Formula, Symmetry, Method, Result
NaTl2Rh3O8, R3m, r²SCAN, ΔE_hull 44 meV/atom; E_coh 4.15 eV per atom; D(EF) 0.09 per eV per atom; unrenormalized Sommerfeld coefficient γ0 2.9 mJ/(mol K²); D_calc 7.80 g cm⁻³; heat of formation with spin-orbit effects included -0.980 eV per atom
CaMg2Pd2As2, R-3m, r²SCAN, ΔE_hull 115 meV/atom; E_coh 3.59 eV per atom; D(EF) 0.21 per eV per atom; unrenormalized Sommerfeld coefficient γ0 3.43 mJ/(mol K²); D_calc 5.71 g cm⁻³